Calculations on Pb2Cd2S3Te (Pm) (+1.5% uniaxial strain along [010]) with HISS yield a theoretical E_g of 2.0 eV.
Calculations on orthorhombic PdSe2 (Pbca) with HSE06 with spin–orbit coupling yield a Seebeck coefficient S_a of the undoped material at 300 K of -909 μV K⁻¹, a Seebeck coefficient S_a of the undoped material at 600 K of -485 μV K⁻¹, a Seebeck coefficient S_a of the undoped material at 900 K of -330 μV K⁻¹, an intrinsic Seebeck coefficient along the b axis at 300 K of -840 μV K⁻¹, an intrinsic Seebeck coefficient along the b axis at 600 K of -474 μV K⁻¹ and an intrinsic Seebeck coefficient along the b axis at 900 K of -345 μV K⁻¹.
Calculations on the (011) surface of SrLuCuSe3 (Cmcm) (ending in Cu over Se) with r²SCAN yield a surface energy σ of 0.5 J m-2.
With HSE06, we obtain for the (110) surface of MgZr2Ti (P4/mmm) (4.3 Å film) a workfunction of 3.5 eV.
Calculations on ScGaN2 (P3m1) (-4.5% uniaxial strain along [1-100], other dimensions held) with r²SCAN yield a lowest Γ-point phonon frequency excluding acoustic modes (imaginary reported as negative) of 137.0 cm-1.
Calculations on Li2HgZnF8 (C2/m) with r²SCAN yield a Hg atomic magnetic moment μ(Hg) of 0.21 μ_B and a Zn atomic magnetic moment μ(Zn) of 0.21 μ_B.
With GGA-PBEsol, we obtain for La4SnAsTe2 (P2/m) an electronic DOS in a window of about ±0.2 eV centered on the Fermi energy of 0.370 states/eV per atom.
With PET-OMat-S (machine-learned potential), we obtain for full-Heusler FeCo2Ge an average volume per atom of 12 Å^3/atom.
With r²SCAN, we obtain for C19H9F6O3P (R-3c) a non-SOC r2SCAN band gap of 2.01 eV.
With r2SCAN+U, we obtain for Mg2TaWO6 (R3) a B_0 of 186 GPa.
With r2SCAN with HSE06 band edges, we obtain for a Ti-on-Al substitution in LiAlSi2O6 (C2/c) a charge-state transition level (0/+1) referenced to the VBM of 4.13 eV, a charge-state transition level (0/+1) under the CBM of 3.41 eV, a charge-state transition level (−1/0) referenced to the VBM of 6.19 eV, a charge-state transition level (−1/0) under the CBM of 1.35 eV and a charge-state transition level (−3/−1) referenced to the VBM of 6.99 eV.
Calculations on BaMg2Zn2 (I4/mmm) with r²SCAN yield a d_NN(Zn–Zn) of 2.73 Å, a minimum Mg–Zn interatomic distance of 2.89 Å and a minimum Ba–Zn interatomic distance of 3.49 Å.
With r2SCAN+rVV10, we obtain for C8H12CuN6O6S2 (P21/c) a total magnetic moment per atom of 0.0 μB/atom.
With r2SCAN+rVV10, we obtain for VB(010) grown on AgCu2PS4(010) (remark: this method failed a lab check: work of separation) a work of separation W_sep of 2.88 J m-2.
Calculations on a neutral F interstitial in KMnCl3 (P21/m) (30-atom cell) with GGA-PBEsol (remark: not the ground state) yield a net spin magnetic moment per cell of 29 μ_B and a maximum local spin moment of 4.268 μ_B.
With r²SCAN, we obtain for Ra2SH2 (I4/mmm) an average volume per atom of 25 Å^3/atom.
Calculations on Ge substituting for C in Ti2GaC MAX phase (P63/mmc) (1 in 8) with HSE06 yield an electronic DOS in a window of about ±0.4 eV centered on the Fermi energy of 0.291 states/eV per atom.
With r²SCAN, we obtain for Ba7In4Ge9 (Fmm2) a theoretical E_g of 0.0 eV.
With r²SCAN, we obtain for Ho3ScO6 (R-3) a 1D u_rms(Ho) at 0 K of 0.029 Å, a 1D u_rms(Sc) at 0 K of 0.039 Å and a 1D u_rms(O) at 0 K of 0.054 Å.
Calculations on TaVN2 (P-6m2) with r²SCAN yield a total magnetic moment per atom of 0.0 μB/atom.
With Stillinger-Weber (force field), we obtain for Hg3ZnSTe3 (R3m) (-1.2% biaxial strain in the (11-20) plane) a lowest Γ-point phonon frequency excluding acoustic modes (imaginary reported as negative) of 49.26 cm-1.
With r2SCAN+U+rVV10, we obtain for SnMo2O6 (Pmn21) a crystallographic density D_x of 6.43 g/cm3, a formation energy ΔE_cp relative to the most competing phases of 11 meV atom⁻¹ and a N(E_F) of 0.07 per eV per atom.
In the lab, FeNbO4 (P2/c) shows an optical gap of 2.04 eV (monoclinic, powder, diffuse reflectance). With HSE06, we obtain for monoclinic FeNbO4 (P2/c) a theoretical E_g of 3.6 eV.
With r2SCAN+rVV10, we obtain for amorphous Si67La33 oxynitride with 55% N (remark: a learned potential made the glass) a dens. of 4.343 g/cm3, a Young's modulus of elasticity of 119.835 GPa, an average cation coordination number of 4.948, an average distance between bonded atoms of 2.099 Å and a formation energy of -2.186 eV/atom.